{"formula": "TaMn2B4", "sg": "Immm", "case": "(112) slab, B-terminated, with MnB beneath", "xc": "r2SCAN meta-GGA", "direction-averaged surface stress (tensile positive) [N/m]": 3.5}
{"formula": "CoNi4Si10", "sg": "I4/m", "xc": "r2SCAN meta-GGA", "E_form [eV/atom]": -0.4}
{"formula": "Sr2PbSe3", "sg": "Immm", "xc": "r²SCAN+rVV10", "electron effective mass m* [m_0]": 0.23}
{"formula": "glassy B-Si-O (17 at.% Si and 9 at.% O, balance B, 2.063 g/cc)", "xc": "r²SCAN+rVV10", "remark": "a learned potential made the glass; this method failed its lab check; its conductivities tend to be low", "Allen–Feldman thermal conductivity κ_AF at 300 K [W m⁻¹ K⁻¹]": 0.887, "300 K thermal diffusivity [mm²/s]": 0.418}
{"formula": "B2 LiPd", "xc": "r2SCAN meta-GGA", "average interband ε₂ between 800 and 2500 nm": 3.3}
{"formula": "Eu2Mg3H10", "sg": "C2/m", "xc": "r2SCAN meta-GGA", "K/μ": 1.67, "longitudinal speed of sound [km/s]": 4.63, "shear-wave speed c_s [km/s]": 2.67, "average sound speed v_avg [km/s]": 2.96, "Debye temperature T_D [K]": 397, "κ_min [W m⁻¹ K⁻¹]": 1.1}
{"formula": "HfSe2", "sg": "Fddd", "xc": "PET-OMat-S (machine-learned potential)", "atomic volume [Å^3/atom]": 26}
{"formula": "Ba4AgAuO6", "sg": "Cmcm", "case": "Sr_Ag", "xc": "DD-RSH-CAM", "remark": "further charges may be stable", "(+/-) level relative to the valence band maximum [eV]": 2.46, "(+/-) level's depth below the conduction band minimum [eV]": 1.48}
{"formula": "RaAl2O(BO3)2", "sg": "R32", "xc": "r²SCAN + SOC", "VB spin splitting [meV]": 1, "k-linear spin-splitting coefficient of the valence band [eV Å]": 0.05, "CB spin splitting [meV]": 0.00}
{"formula": "BaPdAgIn", "sg": "R3m", "xc": "r2SCAN meta-GGA", "lightness in the CIE L*a*b* color space": 77, "a*": 2, "CIELAB yellow-blue coordinate b*": 9, "colour coordinate C* (CIELAB)": 9}
{"formula": "YC7", "sg": "C2/m", "xc": "r2SCAN meta-GGA", "atomic volume [Å^3/atom]": 10}
{"formula": "LaAgZn", "sg": "Imm2", "xc": "r2SCAN meta-GGA", "ρλ figure of merit along the worst transport axis [×10⁻¹⁶ Ω m²]": 27.3}
{"formula": "Pd7AuGe2", "sg": "I4/mmm", "xc": "r2SCAN meta-GGA", "DOS at E_F [per eV per atom]": 0.35}
{"formula": "cadmium aluminate (CdAl2O4)", "sg": "P2_1/m", "xc": "DFT (PBEsol)", "remark": "doubtful", "directional harmonic mean hole mass ⟨1/m_h*⟩⁻¹ [m_0]": 0.902}
{"formula": "ordered Mg0.75Zn0.25O", "sg": "Cmmm", "case": "Zn_Mg, site 2a: 0 0 0", "xc": "r²SCAN with HSE06 band edges", "(+/0) level relative to the valence band maximum [eV]": 0.80, "(+/0) level's depth below the conduction band minimum [eV]": 4.49}
{"formula": "Ba6RhN2Cl3", "sg": "C2/m", "xc": "r²SCAN+rVV10", "electric field gradient V_zz at Rh [×10²¹ V/m²]": -1.96, "η_Q(Rh)": 0.03, "electric field gradient V_zz at N [×10²¹ V/m²]": 0.93, "η_Q(N)": 0.00, "size of the N NMR quadrupolar coupling C_Q [MHz]": 0.459, "highest NQR transition frequency for N [MHz]": 0.345}
{"formula": "SrYAgSeS2", "sg": "Cmcm", "case": "n-type conduction", "xc": "HSE06 + SOC", "thermopower S with 1e+18 carriers/cm³ at 900 K [μV/K]": -627, "thermopower S with 1e+19 carriers/cm³ at 900 K [μV/K]": -430, "thermopower S with 1e+20 carriers/cm³ at 900 K [μV/K]": -238, "thermopower S with 1e+21 carriers/cm³ at 900 K [μV/K]": -88}
{"formula": "NiRhTe6", "sg": "R-3", "xc": "r2SCAN meta-GGA", "E_form [eV/atom]": -0.2}
{"formula": "Fe3O5", "sg": "P2_1/c", "xc": "r²SCAN+U", "atomic volume [Å^3/atom]": 12}
{"formula": "ordered Ga0.75Al0.25N", "sg": "P-43m", "case": "C_N", "xc": "r²SCAN with HSE06 band edges", "remark": "further charges may be stable", "(0/-) level relative to the valence band maximum [eV]": 1.27, "(0/-) level's depth below the conduction band minimum [eV]": 2.36}
{"formula": "Na2ErPuO6", "sg": "R-3", "xc": "r2SCAN meta-GGA", "electron effective mass m* [m_0]": 7.60}
{"formula": "Sr3Zn2Ga3", "sg": "Cmcm", "xc": "r2SCAN meta-GGA", "electric field gradient V_zz at Zn [×10²¹ V/m²]": 5.41, "η_Q(Zn)": 0.07, "size of the Zn NMR quadrupolar coupling C_Q [MHz]": 16.0, "highest NQR transition frequency for Zn [MHz]": 4.78}
{"formula": "Rb3(SeO4)2", "sg": "C2", "xc": "HSE06 hybrid DFT", "calculated direct gap E_g^dir [eV]": 2.12}
{"formula": "Cs5BiHfO3", "sg": "Cmc2_1", "xc": "r²SCAN+rVV10", "magnetization M [μB/atom]": 0.0}
{"formula": "GdZnSbO", "sg": "P4/nmm", "xc": "r2SCAN meta-GGA", "occupation n_5d per Gd atom": 1.4, "occupied Gd 5d band center relative to the valence band maximum [eV]": -4.90, "occupation n_4f per Gd atom": 7.1, "occupied Gd 4f band center relative to the valence band maximum [eV]": -5.69, "occupation n_3d per Zn atom": 10, "occupied Zn 3d band center relative to the valence band maximum [eV]": -7.96}
{"formula": "ZrPdAu", "sg": "I4mm", "xc": "r2SCAN meta-GGA", "DOS at E_F [per eV per atom]": 0.38}
{"formula": "Y4Au3Li", "sg": "P4/mmm", "xc": "vdW-DF-C09", "density of states within about 0.2 eV of the Fermi energy [states/eV per atom]": 0.688}
{"formula": "chalcopyrite copper gallium diselenide", "sg": "I-42d", "case": "ε_[100] = -1.6%, uniaxial", "xc": "HSE06 hybrid DFT", "calculated VBM–CBM gap [eV]": 1.4, "lab value": "unstrained CuGaSe2 (I-42d): band gap = 1.6 eV"}
{"formula": "FrKSe5", "sg": "Cm", "xc": "r²SCAN+rVV10", "density of states effective mass for electrons [m_0]": 0.83, "CB effective density of states at 300 K [per cm³]": 1.9e+19, "energy difference between the first and second conduction bands [eV]": 0.88, "hole effective mass m_h* [m_0]": 1.4, "density-of-states mass m_d* for holes [m_0]": 2.0, "effective valence band density of states (300 K) [per cm³]": 7.3e+19}
{"formula": "Y3Ir2", "sg": "I4/mcm", "case": "(001) surface, ending in half a plane of YIr over 4 Y", "xc": "r2SCAN meta-GGA", "E_surf [J/m^2]": 1.2}
{"formula": "LuFe2", "sg": "P63/mmc", "xc": "r2SCAN meta-GGA", "minimum site-exchange energy of two unlike atoms [eV]": 1.89}
{"formula": "fergusonite LuNbO4", "sg": "C2/c", "case": "O vacancy, site 8f at 0.25 0.03 0.79, in the growth that favours it most", "xc": "r²SCAN with HSE06 band edges", "midgap formation energy [eV]": -0.31}